Simulation summary

r²SCAN predicts that tetragonal TmPO₄ (I4₁/amd, no. 141) has a Frohlich constant for electrons of 2.15, an electron polaron binding energy of 149 meV, a polaron mass for electrons of 0.77 m₀, a Frohlich coupling strength for holes of 5.44, a hole-polaron binding energy E_b of 405 meV and a mean polar LO phonon energy of 68 meV.

r2SCAN+U+rVV10 gives trigonal Tl₃Cu₂MnBr₉ (P-3m1, no. 164) a heat of formation of -0.8 eV per atom.

r²SCAN predicts that NaAu2 (Fd-3m) has an Au–Au nearest-neighbor distance of 2.77 Å and a nearest-neighbour Na–Au distance of 3.25 Å.

PBEsol+DMFT predicts that a Ga_Co center in inverse Heusler Fe₂CoGe (1 in 8) has a maximum dynamically screened moment of a d shell in the paramagnetic state of 2.459 μ_B and a highest instantaneous on-site magnetic moment of the d electrons of 2.681 μ_B.

r2SCAN+U gives triclinic CuMg₂TeO₆ (P1, no. 1) a mean atoms-in-molecules (AIM) basin volume for Cu of 9.4 Å3, a mean atoms-in-molecules (AIM) basin volume for Mg of 4.7 Å3, a mean atoms-in-molecules (AIM) basin volume for Te of 8.6 Å3 and a mean atoms-in-molecules (AIM) basin volume for O of 13.2 Å3.

r2SCAN shifted to the HSE06 gap predicts that monoclinic CaAg₂US₄ (Cm, no. 8) has a computed absorption onset relative to the band gap of 0.01 eV, a direct absorption onset at α = 10 μm⁻¹ of 1.88 eV, a 589 nm absorption coefficient due to k-conserving transitions of 8.7 per μm and an ideal solar cell efficiency for a 0.5 μm thick absorber with direct absorption only of 29.1 %.

SG4 predicts that K2ScRuO6 (Fm-3m) (on the lattice of K2LaRuO6) has an average DOS within approximately ±0.2 eV of the Fermi level of 0.489 states/eV per atom.

r2SCAN+rVV10 predicts that a-Zr₁₀.₈Ti₉.₈Al₉.₁Hf₅.₂O₆₅.₂ (remark: a learned potential made the glass) has a clamped-ion relative permittivity of 4.40 and a relative permittivity ε_r (static) of 20.3.

rVV10 gives Si substituting for Bi in tetradymite (Bi2Te2S) (R-3m) (1 in 14) a substitutional energy of 1.4 eV.

r²SCAN predicts that Ba3Bi2(PO4)4 (C2/c) (remark: without LO-TO splitting) has a highest optical phonon frequency at Γ of 1166 cm^-1.

r²SCAN gives Pb4SeS2Te (Pmmm) a frequency of the lowest Γ-point optical mode (negative values denote imaginary frequencies) of -73.55 cm^-1.

AM05 gives orthorhombic BaSnZnSb₂ (Cmc2₁, no. 36) (at 1 GPa) an average DOS within approximately ±0.2 eV of the Fermi level of 0.117 states/eV per atom.